Calculated properties

- ordered Sc0.25Al0.75N [Cm, monoclinic], N-on-Al antisite defect, site 2a at 0.49 0 0.49: DFT-HSE06 transition level (2+/0) above Ev 1.71 eV, transition level (2+/0) below Ec 3.32 eV, acceptor level (0/1−) above Ev 2.84 eV, acceptor level (0/1−) below Ec 2.19 eV, transition level (3−/4−) above Ev 4.56 eV, transition level (3−/4−) below Ec 0.47 eV